First-principles data

Formula & Symmetry & Functional & Result & lab value \\
\hline
B11 TiAu & P4/nmm & PBEsol with spin–orbit coupling & ħω_p 3.9 eV; Fermi-surface rms of the electron group velocity 0.43 ×10⁶ m/s; total DOS at the Fermi level (both spins) 0.52 per eV per atom; total e–ph coupling constant 0.24; electron-phonon coupling parameter for transport 0.24; λ$_{tr}$-weighted median phonon energy 14 meV & - \\
LaPtSi$_{2}$ (lanthanum platinum silicide) & Cmcm & PBEsol with spin–orbit coupling & ħω_p,a 4.8 eV; ħω_p,b 2.9 eV; c-axis plasma frequency 4.6 eV & - \\
intermetallic CaMgAu$_{5}$ & I-4m2 & PBEsol with spin–orbit coupling & ħω_p,a 4.8 eV; c-axis plasma frequency 4.2 eV & - \\
La$_{3}$SnTe$_{2}$ (lanthanum tin telluride) & Immm & PBEsol with spin–orbit coupling & ħω_p 3.1 eV; Fermi-surface rms of the electron group velocity 0.55 ×10⁶ m/s; total DOS at the Fermi level (both spins) 0.40 per eV per atom; total e–ph coupling constant 0.20; electron-phonon coupling parameter for transport 0.24; λ$_{tr}$-weighted median phonon energy 14 meV & - \\
pyrite-type CuSe$_{2}$ & - & DFT (r2SCAN) & ħω_p 3.8 eV; Fermi-surface rms of the electron group velocity 0.43 ×10⁶ m/s; total DOS at the Fermi level (both spins) 0.58 per eV per atom; total e–ph coupling constant 0.61; electron-phonon coupling parameter for transport 0.67; λ$_{tr}$-weighted median phonon energy 11 meV & CuSe2 (phase not stated): plasma energy 5.4 eV (approximate, free-carrier part with interband transitions removed, reflectivity Drude-oscillator fit) \\
BaIrP & P213 & DFT (r2SCAN) & ħω_p 2.4 eV; Fermi-surface rms of the electron group velocity 0.42 ×10⁶ m/s; ħω_ln 18 meV; λ-weighted rms phonon frequency √⟨ω²⟩ 26 meV; Eliashberg function moment 2∫ω α²F(ω) dω 190 meV²; λ-weighted median phonon energy 17 meV & - \\
intermetallic ErNiIn & P-62m & DFT (r2SCAN) & ħω_p 3.8 eV; Fermi-surface rms of the electron group velocity 0.37 ×10⁶ m/s; total DOS at the Fermi level (both spins) 0.82 per eV per atom; total e–ph coupling constant 0.55; electron-phonon coupling parameter for transport 0.54; λ$_{tr}$-weighted median phonon energy 11 meV & - \\
1H-CaAlSi & P-6m2 & DFT (r2SCAN) & ħω_p 4.3 eV; Fermi-surface rms of the electron group velocity 0.71 ×10⁶ m/s; ħω_ln 11 meV; λ-weighted rms phonon frequency √⟨ω²⟩ 16 meV; Eliashberg function moment 2∫ω α²F(ω) dω 230 meV²; λ-weighted median phonon energy 8.4 meV & - \\
Sc$_{8}$CN$_{3}$ & R-3m & DFT (r2SCAN) & ħω_p 3.3 eV; Fermi-surface rms of the electron group velocity 0.35 ×10⁶ m/s; total DOS at the Fermi level (both spins) 0.57 per eV per atom; total e–ph coupling constant 0.27; electron-phonon coupling parameter for transport 0.29; λ$_{tr}$-weighted median phonon energy 34 meV & - \\
intermetallic ThAu$_{2}$Al$_{2}$ & P4/nmm & PBEsol with spin–orbit coupling & ħω_p 4.1 eV; Fermi-surface rms of the electron group velocity 0.54 ×10⁶ m/s; total DOS at the Fermi level (both spins) 0.44 per eV per atom; total e–ph coupling constant 0.37; electron-phonon coupling parameter for transport 0.40; λ$_{tr}$-weighted median phonon energy 9.3 meV & - \\
intermetallic TbPtIn & P-62m & DFT (r2SCAN) & ħω_p 3.8 eV; Fermi-surface rms of the electron group velocity 0.37 ×10⁶ m/s; total DOS at the Fermi level (both spins) 0.92 per eV per atom; total e–ph coupling constant 0.73; electron-phonon coupling parameter for transport 0.68; λ$_{tr}$-weighted median phonon energy 11 meV & - \\
ZrTaN (zirconium tantalum nitride) & P4/nmm & PBEsol with spin–orbit coupling & ħω_p,a 5.5 eV; c-axis plasma frequency 4.1 eV & - \\
antiperovskite Y$_{3}$SnC & - & DFT (r2SCAN) & ħω_p 3.1 eV; Fermi-surface rms of the electron group velocity 0.45 ×10⁶ m/s; ħω_ln 18 meV; λ-weighted rms phonon frequency √⟨ω²⟩ 26 meV; Eliashberg function moment 2∫ω α²F(ω) dω 180 meV²; λ-weighted median phonon energy 17 meV & - \\
C14 Laves phase ScRe$_{2}$ & - & PBEsol with spin–orbit coupling & ħω_p 3.7 eV; Fermi-surface rms of the electron group velocity 0.36 ×10⁶ m/s; ħω_ln 18 meV; λ-weighted rms phonon frequency √⟨ω²⟩ 20 meV; Eliashberg function moment 2∫ω α²F(ω) dω 200 meV²; λ-weighted median phonon energy 18 meV & - \\
tetragonal TaNi$_{3}$ & - & PBEsol with spin–orbit coupling & ħω_p 4.3 eV; Fermi-surface rms of the electron group velocity 0.46 ×10⁶ m/s; total DOS at the Fermi level (both spins) 0.38 per eV per atom; total e–ph coupling constant 0.16; electron-phonon coupling parameter for transport 0.16; λ$_{tr}$-weighted median phonon energy 22 meV & - \\
intermetallic ThRh$_{2}$ & P6$_{3}$/mmc & DFT (r2SCAN) & ħω_p,a 2.7 eV; c-axis plasma frequency 1.9 eV & - \\
intermetallic SrIrGa$_{6}$ & P4/mmm & PBEsol with spin–orbit coupling & ħω_p 5.0 eV; Fermi-surface rms of the electron group velocity 0.73 ×10⁶ m/s; total DOS at the Fermi level (both spins) 0.34 per eV per atom; total e–ph coupling constant 0.52; electron-phonon coupling parameter for transport 0.52; λ$_{tr}$-weighted median phonon energy 12 meV & - \\
intermetallic Fe$_{7}$Al & I4/mmm & DFT (PBEsol) & plasma frequency of the majority-spin carriers 2.4 eV; majority-spin density of states at the Fermi level 0.87 per eV per atom; majority-spin electron–phonon coupling constant λ 0.58; spin-resolved λ$_{tr}$ for the majority channel 0.52; ħω_p (minority spin) 1.7 eV; N(E$_{F}$) for minority spin 0.36 per eV per atom & - \\
CrB-type YGe & Cmcm & DFT (r2SCAN) & ħω_p 3.9 eV; Fermi-surface rms of the electron group velocity 0.54 ×10⁶ m/s; total DOS at the Fermi level (both spins) 0.44 per eV per atom; total e–ph coupling constant 0.32; electron-phonon coupling parameter for transport 0.37; λ$_{tr}$-weighted median phonon energy 18 meV & - \\
breithauptite (NiSb) & - & PBEsol with spin–orbit coupling & ħω_p 6.2 eV; Fermi-surface rms of the electron group velocity 0.72 ×10⁶ m/s; ħω_ln 15 meV; λ-weighted rms phonon frequency √⟨ω²⟩ 17 meV; Eliashberg function moment 2∫ω α²F(ω) dω 84 meV²; λ-weighted median phonon energy 15 meV & - \\
L12 TiPt$_{3}$ & - & PBEsol with spin–orbit coupling & ħω_p 2.2 eV; Fermi-surface rms of the electron group velocity 0.34 ×10⁶ m/s; total DOS at the Fermi level (both spins) 0.23 per eV per atom; total e–ph coupling constant 0.09; electron-phonon coupling parameter for transport 0.08; λ$_{tr}$-weighted median phonon energy 17 meV & - \\
orthorhombic NiGe & - & DFT (r2SCAN) & ħω_p 5.1 eV; Fermi-surface rms of the electron group velocity 0.69 ×10⁶ m/s; total DOS at the Fermi level (both spins) 0.28 per eV per atom; total e–ph coupling constant 0.22; electron-phonon coupling parameter for transport 0.26; λ$_{tr}$-weighted median phonon energy 18 meV & - \\
Rh$_{2}$P (rhodium phosphide) & Fm-3m & DFT (r2SCAN) & ħω_p 6.9 eV; Fermi-surface rms of the electron group velocity 0.91 ×10⁶ m/s; total DOS at the Fermi level (both spins) 0.30 per eV per atom; total e–ph coupling constant 0.18; electron-phonon coupling parameter for transport 0.17; λ$_{tr}$-weighted median phonon energy 20 meV & - \\
SrPdSi (strontium palladium silicide) & P2$_{1}$3 & DFT (r2SCAN) & ħω_p 2.6 eV; Fermi-surface rms of the electron group velocity 0.54 ×10⁶ m/s; total DOS at the Fermi level (both spins) 0.20 per eV per atom; total e–ph coupling constant 0.17; electron-phonon coupling parameter for transport 0.17; λ$_{tr}$-weighted median phonon energy 15 meV & - \\